DFT results

At the DFT-r2SCAN level, the Ag-Zn-Ga compound Ag₅Zn₄Ga (P4/mmm, No. 123) shows a reflectance (450 nm) of 67 %, a reflectance (550 nm) of 71 %, a reflectance (633 nm) of 74 % and a reflectance (650 nm) of 75 %. At the r2SCAN with HSE06 band edges level, Li at the Zn position in zinc-blende ZnS (F-43m, No. 216) (in the growth that favours it most) (remark: further charges may be stable) shows a formation energy with Fermi level in mid gap of -0.15 eV.